DFT results

compound & symmetry & case & functional & result \\
\hline
Nb3V2Mn7 & R3m & - & r2SCAN+DMFT at 600 K with a fixed double counting & DMFT magnetic-ion character of the band-edge states (lesser of the two edge values, 0 if there is no gap or a broad band defines it) 0.00 % \\
L12 Fe₃Pt & - & - & r2SCAN+DMFT at 600 K with a fixed double counting & DMFT magnetic-ion character of the band-edge states (lesser of the two edge values, 0 if there is no gap or a broad band defines it) 0.00 %; mean persistent Fe moment (DMFT) 1.90 Bohr magnetons \\
Cu₂V₆O₁₅ & P1̄ & - & r2SCAN+DMFT at 600 K & DMFT magnetic-ion character of the band-edge states (lesser of the two edge values, 0 if there is no gap or a broad band defines it) 0.00 % \\
FePd₄Pt₅ & Cmmm & - & PBEsol+DMFT at 600 K with a fixed double counting & DMFT magnetic-ion character of the band-edge states (lesser of the two edge values, 0 if there is no gap or a broad band defines it) 0.00 % \\
Zr₄MnRh₃ & Im3̄m & double counting: fixed, bands: r2scan, kelvin: 600 & r2SCAN+DMFT at 600 K with a fixed double counting & DMFT magnetic-ion character of the band-edge states (lesser of the two edge values, 0 if there is no gap or a broad band defines it) 0.00 % \\
Li₂NiN & P3̄m1 & double counting: fixed, bands: r2scan, kelvin: 600 & r2SCAN+DMFT at 600 K with a fixed double counting & DMFT magnetic-ion character of the band-edge states (lesser of the two edge values, 0 if there is no gap or a broad band defines it) 0.00 % \\
Al₂VO₅ & Pnnm & double counting: following, bands: pbesol, kelvin: 600 & PBEsol+DMFT at 600 K & DMFT magnetic-ion character of the band-edge states (lesser of the two edge values, 0 if there is no gap or a broad band defines it) 82 % \\
NbFeSn & F4̄3m & j: 0.4, double counting: fixed, bands: pbesol, kelvin: 600 & PBEsol+DMFT at 600 K with J = 0.4 eV and a fixed double counting & DMFT magnetic-ion character of the band-edge states (lesser of the two edge values, 0 if there is no gap or a broad band defines it) 0.00 % \\